Simulation summary

Formula	Symmetry	Case	Theory	Remark	Result
Rb3PtH5	P4/mbm	electrons	HSE06 with spin–orbit coupling	-	highest power factor over relaxation time (300 K) 16 ×10¹⁰ W/(m K² s); highest power factor over relaxation time (600 K) 30 ×10¹⁰ W/(m K² s); highest power factor over relaxation time (900 K) 38 ×10¹⁰ W/(m K² s)
trigonal Sr3Al3Ge2SbO14	P321	valence-band holes	HSE06 with spin–orbit coupling	The holes are so heavy that they may hop rather than move in bands, which the calculation assumes	highest power factor over relaxation time (300 K) 12 ×10¹⁰ W/(m K² s); highest power factor over relaxation time (600 K) 15 ×10¹⁰ W/(m K² s); highest power factor over relaxation time (900 K) 16 ×10¹⁰ W/(m K² s)
monoclinic Cu2HgSnTe3Se	Cm	negative charge carriers (e⁻)	HSE06 with spin–orbit coupling	-	highest power factor over relaxation time (with a coefficient of at least 100 microvolt per K, 300 K) 2.1 ×10¹⁰ W/(m K² s); highest power factor over relaxation time (with a coefficient of at least 100 microvolt per K, 600 K) 6.6 ×10¹⁰ W/(m K² s); highest power factor over relaxation time (with a coefficient of at least 100 microvolt per K, 900 K) 16 ×10¹⁰ W/(m K² s)
orthorhombic MgNb2O4	Pbcm	negative charge carriers (e⁻)	HSE06 with spin–orbit coupling	-	highest power factor over relaxation time (300 K) 19 ×10¹⁰ W/(m K² s); highest power factor over relaxation time (600 K) 40 ×10¹⁰ W/(m K² s); highest power factor over relaxation time (900 K) 55 ×10¹⁰ W/(m K² s)
orthorhombic Cs2Te2	Pbam	negative charge carriers (e⁻)	r²SCAN with spin–orbit coupling	The undoped crystal's own electrons and holes change the coefficient by 10 μV/K or more up to 10¹⁸ per cm³ at 900 K, and the second set's often at heavier doping and lower temperature too. Those values hang on the gap, and on giving electrons and holes the same relaxation time. r2SCAN usually makes a gap too narrow. HSE06 gives these bands a gap of 1.74 eV	highest power factor over relaxation time (300 K) 9.1 ×10¹⁰ W/(m K² s); highest power factor over relaxation time (600 K) 18 ×10¹⁰ W/(m K² s); highest power factor over relaxation time (900 K) 23 ×10¹⁰ W/(m K² s)
monoclinic ordered Sr0.25Ca0.75HfO3	Pm	negative charge carriers (e⁻)	HSE06 with spin–orbit coupling	-	highest power factor over relaxation time (with a coefficient of at least 100 microvolt per K, 300 K) 5.5 ×10¹⁰ W/(m K² s)
cubic ordered Ga0.25Al0.75P	P-43m	valence-band holes	r²SCAN with spin–orbit coupling	-	highest power factor over relaxation time (300 K) 20 ×10¹⁰ W/(m K² s); highest power factor over relaxation time (600 K) 55 ×10¹⁰ W/(m K² s); highest power factor over relaxation time (900 K) 98 ×10¹⁰ W/(m K² s)
tetragonal ZnBeSe2	I-42d	negative charge carriers (e⁻)	r²SCAN with spin–orbit coupling	-	highest power factor over relaxation time (with a coefficient of at least 100 microvolt per K, 300 K) 4.9 ×10¹⁰ W/(m K² s); highest power factor over relaxation time (with a coefficient of at least 100 microvolt per K, 600 K) 28 ×10¹⁰ W/(m K² s)
monoclinic Ca3SiN3F	C2/c	negative charge carriers (e⁻)	r²SCAN with spin–orbit coupling	-	highest power factor over relaxation time (300 K) 3.2 ×10¹⁰ W/(m K² s); highest power factor over relaxation time (600 K) 9.9 ×10¹⁰ W/(m K² s); highest power factor over relaxation time (900 K) 18 ×10¹⁰ W/(m K² s)
orthorhombic ZrPdSi	Pnma	negative charge carriers (e⁻)	HSE06 with spin–orbit coupling	-	highest power factor over relaxation time (300 K) 2.6 ×10¹⁰ W/(m K² s); highest power factor over relaxation time (600 K) 13 ×10¹⁰ W/(m K² s); highest power factor over relaxation time (900 K) 25 ×10¹⁰ W/(m K² s)
orthorhombic Mg2(PO4)Cl	Pna21	valence-band holes	HSE06 with spin–orbit coupling	The holes are so heavy that they may hop rather than move in bands, which the calculation assumes	highest power factor over relaxation time (300 K) 3.5 ×10¹⁰ W/(m K² s); highest power factor over relaxation time (600 K) 4.6 ×10¹⁰ W/(m K² s); highest power factor over relaxation time (900 K) 4.9 ×10¹⁰ W/(m K² s)
orthorhombic Ti7Sn3O20	Cmmm	valence-band holes	HSE06 with spin–orbit coupling	-	highest power factor over relaxation time (with a coefficient of at least 100 microvolt per K, 300 K) 4.4 ×10¹⁰ W/(m K² s)
β-gallium oxyhydroxide	Pmn21	negative charge carriers (e⁻)	r²SCAN with spin–orbit coupling	-	highest power factor over relaxation time (300 K) 2.3 ×10¹⁰ W/(m K² s); highest power factor over relaxation time (600 K) 6.4 ×10¹⁰ W/(m K² s); highest power factor over relaxation time (900 K) 12 ×10¹⁰ W/(m K² s)
rhombohedral La6MoO12	R-3	negative charge carriers (e⁻)	r²SCAN with spin–orbit coupling	The electrons are so heavy that they may hop rather than move in bands, which the calculation assumes	highest power factor over relaxation time (300 K) 3.1 ×10¹⁰ W/(m K² s); highest power factor over relaxation time (600 K) 2.2 ×10¹⁰ W/(m K² s); highest power factor over relaxation time (900 K) 1.8 ×10¹⁰ W/(m K² s)
orthorhombic AgNb3O8	Ibam	valence-band holes	HSE06 with spin–orbit coupling	-	highest power factor over relaxation time (300 K) 17 ×10¹⁰ W/(m K² s); highest power factor over relaxation time (600 K) 26 ×10¹⁰ W/(m K² s); highest power factor over relaxation time (900 K) 25 ×10¹⁰ W/(m K² s)
BaAgBi	P63/mmc	electrons	r²SCAN with spin–orbit coupling	The undoped crystal's own electrons and holes change the coefficient by 10 μV/K or more up to 10¹⁹ per cm³ at 300 K, up to 10²⁰ at 600 K and up to 10²⁰ at 900 K, and the second set's often at heavier doping and lower temperature too. Those values hang on the overlap, and on giving electrons and holes the same relaxation time. r2SCAN can close a real gap	highest power factor over relaxation time (300 K) 15 ×10¹⁰ W/(m K² s); highest power factor over relaxation time (600 K) 42 ×10¹⁰ W/(m K² s); highest power factor over relaxation time (900 K) 71 ×10¹⁰ W/(m K² s)
ZnAl4As4Se	R3m	holes	r²SCAN with spin–orbit coupling	-	highest power factor over relaxation time (300 K) 3.7 ×10¹⁰ W/(m K² s)
monoclinic Ag2Mg2TeO6	C2/m	negative charge carriers (e⁻)	r²SCAN with spin–orbit coupling	-	highest power factor over relaxation time (300 K) 3.1 ×10¹⁰ W/(m K² s); highest power factor over relaxation time (600 K) 8.6 ×10¹⁰ W/(m K² s); highest power factor over relaxation time (900 K) 15 ×10¹⁰ W/(m K² s)
hexagonal CaAuAs	P63/mmc	valence-band holes	r²SCAN with spin–orbit coupling	The undoped crystal's own electrons and holes change the coefficient by 10 μV/K or more up to 10²⁰ per cm³ at 300 K, up to 10²⁰ at 600 K and up to 10²⁰ at 900 K, and the second set's often at heavier doping and lower temperature too. Those values hang on the overlap, and on giving electrons and holes the same relaxation time. r2SCAN can close a real gap	highest power factor over relaxation time (300 K) 2.3 ×10¹⁰ W/(m K² s); highest power factor over relaxation time (600 K) 5.4 ×10¹⁰ W/(m K² s); highest power factor over relaxation time (900 K) 12 ×10¹⁰ W/(m K² s)
monoclinic LiAlP2S6	C2/c	valence-band holes	HSE06 with spin–orbit coupling	-	highest power factor over relaxation time (300 K) 10 ×10¹⁰ W/(m K² s); highest power factor over relaxation time (600 K) 19 ×10¹⁰ W/(m K² s); highest power factor over relaxation time (900 K) 25 ×10¹⁰ W/(m K² s)
tetragonal LiErO2	I41/amd	negative charge carriers (e⁻)	r²SCAN with spin–orbit coupling	-	highest power factor over relaxation time (with a coefficient of at least 100 microvolt per K, 600 K) 8.0 ×10¹⁰ W/(m K² s); highest power factor over relaxation time (with a coefficient of at least 100 microvolt per K, 900 K) 17 ×10¹⁰ W/(m K² s)
tetragonal AgCuIn2Te4	I-42m	valence-band holes	HSE06 with spin–orbit coupling	-	highest power factor over relaxation time (300 K) 5.0 ×10¹⁰ W/(m K² s); highest power factor over relaxation time (600 K) 14 ×10¹⁰ W/(m K² s); highest power factor over relaxation time (900 K) 28 ×10¹⁰ W/(m K² s)
trigonal Sr3MgSb2O9	P-3m1	negative charge carriers (e⁻)	r²SCAN with spin–orbit coupling	-	highest power factor over relaxation time (300 K) 2.3 ×10¹⁰ W/(m K² s); highest power factor over relaxation time (600 K) 6.3 ×10¹⁰ W/(m K² s); highest power factor over relaxation time (900 K) 11 ×10¹⁰ W/(m K² s)
monoclinic Y2CrN4	P21/m	negative charge carriers (e⁻)	r²SCAN with spin–orbit coupling	-	highest power factor over relaxation time (300 K) 7.4 ×10¹⁰ W/(m K² s); highest power factor over relaxation time (600 K) 17 ×10¹⁰ W/(m K² s); highest power factor over relaxation time (900 K) 26 ×10¹⁰ W/(m K² s)
monoclinic C6H5O3PSn (tin(II) phenylphosphonate)	Cc	valence-band holes	HSE06 with spin–orbit coupling	The holes are so heavy that they may hop rather than move in bands, which the calculation assumes	highest power factor over relaxation time (300 K) 6.3 ×10¹⁰ W/(m K² s); highest power factor over relaxation time (600 K) 8.4 ×10¹⁰ W/(m K² s); highest power factor over relaxation time (900 K) 8.7 ×10¹⁰ W/(m K² s)
triclinic ordered Hf0.25Ti0.75O2	P-1	negative charge carriers (e⁻)	HSE06 with spin–orbit coupling	The electrons are so heavy that they may hop rather than move in bands, which the calculation assumes	highest power factor over relaxation time (300 K) 10 ×10¹⁰ W/(m K² s); highest power factor over relaxation time (600 K) 16 ×10¹⁰ W/(m K² s); highest power factor over relaxation time (900 K) 17 ×10¹⁰ W/(m K² s)
Li2ZnGeS4	Pc	electrons	r²SCAN with spin–orbit coupling	-	highest power factor over relaxation time (300 K) 20 ×10¹⁰ W/(m K² s); highest power factor over relaxation time (600 K) 34 ×10¹⁰ W/(m K² s); highest power factor over relaxation time (900 K) 40 ×10¹⁰ W/(m K² s)
triclinic In5SnSb3Te	P1	negative charge carriers (e⁻)	HSE06 with spin–orbit coupling	-	highest power factor over relaxation time (300 K) 0.51 ×10¹⁰ W/(m K² s); highest power factor over relaxation time (600 K) 1.9 ×10¹⁰ W/(m K² s); highest power factor over relaxation time (900 K) 7.0 ×10¹⁰ W/(m K² s)
rhombohedral CsNdS2	R-3m	valence-band holes	HSE06	-	highest power factor over relaxation time (with a coefficient of at least 100 microvolt per K, 300 K) 14 ×10¹⁰ W/(m K² s)
AgSn2(PO4)3	R-3c	holes	r²SCAN with spin–orbit coupling	The holes are so heavy that they may hop rather than move in bands, which the calculation assumes	highest power factor over relaxation time (300 K) 4.2 ×10¹⁰ W/(m K² s); highest power factor over relaxation time (600 K) 4.0 ×10¹⁰ W/(m K² s); highest power factor over relaxation time (900 K) 3.3 ×10¹⁰ W/(m K² s)
Ba4PtTi2O10	Cmce	electrons	r²SCAN with spin–orbit coupling	-	highest power factor over relaxation time (300 K) 12 ×10¹⁰ W/(m K² s); highest power factor over relaxation time (600 K) 21 ×10¹⁰ W/(m K² s); highest power factor over relaxation time (900 K) 26 ×10¹⁰ W/(m K² s)
hexagonal BaAuAs	P63/mmc	negative charge carriers (e⁻)	r²SCAN with spin–orbit coupling	The undoped crystal's own electrons and holes change the coefficient by 10 μV/K or more up to 10²⁰ per cm³ at 300 K, up to 10²⁰ at 600 K and up to 10²⁰ at 900 K, and the second set's often at heavier doping and lower temperature too. Those values, of which some even have their sign reversed, hang on the overlap, and on giving electrons and holes the same relaxation time. r2SCAN can close a real gap	highest power factor over relaxation time (300 K) 6.1 ×10¹⁰ W/(m K² s); highest power factor over relaxation time (600 K) 18 ×10¹⁰ W/(m K² s); highest power factor over relaxation time (900 K) 34 ×10¹⁰ W/(m K² s)